Computed values

[r2SCAN+rVV10] NaNbO3 (Pmc21): total magnetization = 0.00 μB per formula unit
[r2SCAN] monoclinic Se3Ta2 (P2_1/m): total magnetization = 0.00 μB per formula unit
[LDA] trigonal Co2Cu7 (P-31m) (remark: another spin order may be lower): total magnetization = 2.71 μB per formula unit
[HSEsol] hexagonal Al2As2Ca (P6_3/mmc): total magnetization = 0.00 μB per formula unit
[LDA] Mn2AlGaN (P4/mmm) (remark: another spin order may be lower): total magnetization = 3.42 μB per formula unit
[B3LYP] monoclinic FO3TaZn (Pc): total magnetization = 0.00 μB per formula unit
[PBEsol] Co5Cu (P-6m2) (remark: another spin order may be lower): total magnetization = 7.72 μB per formula unit
[r2SCAN+rVV10] orthorhombic Al2Se4Sr (Ama2): total magnetization = 0.00 μB per formula unit